formula & symmetry & method & result \\
\hline
Ga2I4InK & P2/m, monoclinic & r2SCAN+rVV10 & average QTAIM atomic volume of K 22.1 Å³; average QTAIM atomic volume of In 32.3 Å³; average QTAIM atomic volume of Ga 25.1 Å³; average QTAIM atomic volume of I 50.2 Å³ \\
MgRh2Sn & Fm-3m, cubic & r²SCAN & average QTAIM atomic volume of Mg 5.1 Å³; average QTAIM atomic volume of Rh 20.2 Å³; average QTAIM atomic volume of Sn 16.6 Å³ \\
CrInO6Sb & P42nm, tetragonal & r2SCAN+U & average QTAIM atomic volume of In 11.1 Å³; average QTAIM atomic volume of Cr 7.0 Å³; average QTAIM atomic volume of Sb 9.1 Å³; average QTAIM atomic volume of O 12.4 Å³ \\
CePdCuGe2 & I-4m2 & r²SCAN & average QTAIM atomic volume of Ce 20.8 Å³; average QTAIM atomic volume of Pd 19.3 Å³; average QTAIM atomic volume of Cu 14.3 Å³; average QTAIM atomic volume of Ge 18.8 Å³ \\
F6IrNa3 & P21/c, monoclinic & r²SCAN & average QTAIM atomic volume of Na 8.1 Å³; average QTAIM atomic volume of Ir 14.0 Å³; average QTAIM atomic volume of F 14.7 Å³ \\
Bi2CoSc5 & Pbam, orthorhombic & r²SCAN & average QTAIM atomic volume of Sc 13.7 Å³; average QTAIM atomic volume of Co 33.3 Å³; average QTAIM atomic volume of Bi 40.9 Å³ \\
Ba8P4Sb & F-43m, cubic & r2SCAN+rVV10 & average QTAIM atomic volume of Ba 39.2 Å³; average QTAIM atomic volume of Sb 91.2 Å³; average QTAIM atomic volume of P 48.3 Å³ \\
CrInTe2 & P-3m1, trigonal & r2SCAN+rVV10 & average QTAIM atomic volume of In 27.6 Å³; average QTAIM atomic volume of Cr 12.7 Å³; average QTAIM atomic volume of Te 34.9 Å³ \\
Au2Ga2Y & I4/mmm, tetragonal & r²SCAN & average QTAIM atomic volume of Y 16.9 Å³; average QTAIM atomic volume of Au 23.9 Å³; average QTAIM atomic volume of Ga 16.6 Å³ \\
Al2CFe4 & I41/amd, tetragonal & r²SCAN & average QTAIM atomic volume of Fe 13.6 Å³; average QTAIM atomic volume of Al 8.0 Å³; average QTAIM atomic volume of C 8.8 Å³ \\
C12H16N2O3 & P-1, triclinic & r2SCAN+rVV10 & average QTAIM atomic volume of C 9.2 Å³; average QTAIM atomic volume of H 6.0 Å³; average QTAIM atomic volume of O 13.8 Å³; average QTAIM atomic volume of N 13.3 Å³ \\
Mn2MoV3 & P4/mmm, tetragonal & r²SCAN & average QTAIM atomic volume of V 11.4 Å³; average QTAIM atomic volume of Mo 17.9 Å³; average QTAIM atomic volume of Mn 15.0 Å³ \\
P2Se6Sn3 & P-3, trigonal & r2SCAN+rVV10 & average QTAIM atomic volume of Sn 24.1 Å³; average QTAIM atomic volume of P 19.4 Å³; average QTAIM atomic volume of Se 30.9 Å³ \\
Al12Ni6Sr & R-3m, rhombohedral & r²SCAN & average QTAIM atomic volume of Sr 19.4 Å³; average QTAIM atomic volume of Ni 26.0 Å³; average QTAIM atomic volume of Al 9.6 Å³ \\
La4PdRh2 & I-42d, tetragonal & r²SCAN & average QTAIM atomic volume of La 23.9 Å³; average QTAIM atomic volume of Rh 30.2 Å³; average QTAIM atomic volume of Pd 30.1 Å³ \\
Bi2PdSn3Sr3 & P-62m, hexagonal & r2SCAN+rVV10 & average QTAIM atomic volume of Sr 20.5 Å³; average QTAIM atomic volume of Pd 24.2 Å³; average QTAIM atomic volume of Sn 32.1 Å³; average QTAIM atomic volume of Bi 42.8 Å³ \\
MgO13P3V3 & P21, monoclinic & r2SCAN+U & average QTAIM atomic volume of Mg 6.1 Å³; average QTAIM atomic volume of V 8.4 Å³; average QTAIM atomic volume of P 2.8 Å³; average QTAIM atomic volume of O 15.2 Å³ \\
Li3Mn(PO4)2 & C2/c & r2SCAN+U & average QTAIM atomic volume of Li 3.2 Å³; average QTAIM atomic volume of Mn 8.1 Å³; average QTAIM atomic volume of P 2.7 Å³; average QTAIM atomic volume of O 14.4 Å³ \\
GaN2PZr4 & P-6m2, hexagonal & r²SCAN & average QTAIM atomic volume of Zr 13.5 Å³; average QTAIM atomic volume of Ga 24.7 Å³; average QTAIM atomic volume of P 21.0 Å³; average QTAIM atomic volume of N 12.9 Å³ \\
barium chloroarsenate (Ba5(AsO4)3Cl) & P63/m, hexagonal & r²SCAN & average QTAIM atomic volume of Ba 24.5 Å³; average QTAIM atomic volume of As 8.0 Å³; average QTAIM atomic volume of O 16.7 Å³; average QTAIM atomic volume of Cl 29.8 Å³ \\
Al2CuNTi3 & Fd-3m, cubic & r²SCAN & average QTAIM atomic volume of Ti 10.8 Å³; average QTAIM atomic volume of Cu 23.6 Å³; average QTAIM atomic volume of Al 12.4 Å³; average QTAIM atomic volume of N 11.8 Å³ \\
Mg7Sc3 & C2/m, monoclinic & r²SCAN & average QTAIM atomic volume of Sc 19.0 Å³; average QTAIM atomic volume of Mg 24.5 Å³ \\
F4La2S & P42/mnm, tetragonal & r²SCAN & average QTAIM atomic volume of La 17.9 Å³; average QTAIM atomic volume of S 26.3 Å³; average QTAIM atomic volume of F 12.4 Å³ \\
Bi3PSr6 & P21/c, monoclinic & r2SCAN+rVV10 & average QTAIM atomic volume of Sr 24.1 Å³; average QTAIM atomic volume of Bi 68.9 Å³; average QTAIM atomic volume of P 47.1 Å³ \\